Computed values

formula  symmetry  functional  remark  result
BeGaAsTe  #160  r²SCAN  -  net magnetic moment 0.00 μB per formula unit
La2Pd2O7  #227  r²SCAN+rVV10  -  total magnetic moment per formula unit 0.00 μB
MoRhPd4  #10  r²SCAN  -  net moment per formula unit 0.10 μB
Na6Cu3MnTi2O12  C2/m  r²SCAN+U  -  net magnetic moment 0.00 μB/formula unit
Mg2Co3CrS8  R-3m  r²SCAN  -  magnetic moment per formula unit 0.00 μB
Mg2Cd2Te3Se  #5  r²SCAN  -  net magnetic moment 0.00 μB per formula unit
NaCuTe  F-43m  r²SCAN  -  magnetic moment 0.00 μB/formula unit
Heusler Co2MnGa  #225  HSE06  -  magnetic moment per formula unit 7.48 μB
PrRh2Zn9  #141  r²SCAN+rVV10  4f moments left out  magnetic moment per formula unit 0.00 μB
IrPt3Cu4As  #38  r²SCAN  -  magnetic moment per formula unit 0.00 μB
Zr4MnRh3  #123  r²SCAN  -  total magnetic moment per formula unit 0.00 μB
Rb2K4Mn2O5  #136  r²SCAN  -  total magnetic moment 0.00 μB per formula unit
RbV3Mo2O14  #8  r²SCAN  -  magnetic moment per formula unit 0.00 μB
Ru63Zn  Fmm2  r²SCAN  -  net moment 0.00 μB/formula unit
Ba2PbYbO6  P-1  r²SCAN  -  total spin moment 0.00 μB/formula unit
NaBa4Sc2B8O18Cl3  P42nm  r²SCAN  -  magnetic moment 0.00 μB/formula unit
BaZrWN4  #82  r²SCAN  -  net moment 0.00 μB per formula unit
TaVS2Se2  #160  optB88-vdW  another spin order may be lower  magnetic moment per formula unit 0.83 μB
Fe2Ga2Ge  #12  PBEsol  not the ground state  total magnetic moment 2.57 μB per formula unit
CuBSeS  #24  r²SCAN  -  net moment per formula unit 0.00 μB
ScRuIr5SnB  Imm2  r²SCAN  -  magnetic moment 0.00 μB/formula unit
C14 Laves phase LuRe2  -  r²SCAN  -  net magnetic moment 0.00 μB per formula unit
Mn2B2Ga  #65  BLYP  other calculations of this phase find no net moment  total magnetic moment 0.71 μB/formula unit
FeNi3S4  #215  PBEsol+SOC  -  total magnetic moment per formula unit 0.45 μB
K4AgTe3  I4/mcm  r²SCAN+rVV10  -  magnetic moment 0.00 μB/formula unit
Eu3Ni13B2  #191  r²SCAN  -  magnetic moment per formula unit 16.90 μB
MoNi5Rh6  #65  r²SCAN  -  magnetic moment per formula unit 6.42 μB
TiCuAl2  #123  r²SCAN  -  net magnetic moment 0.00 μB/formula unit
Ta2NbTiS8  #25  rVV10  another spin order may be lower  magnetic moment 0.81 μB/formula unit
CaBi2Te4  #166  vdW-DF-cx  -  net magnetic moment 0.00 μB per formula unit
Lu2MoO6  #15  r²SCAN  -  net moment per formula unit 0.00 μB
HfW2O6  Pnma  r²SCAN  -  magnetic moment 0.00 μB per formula unit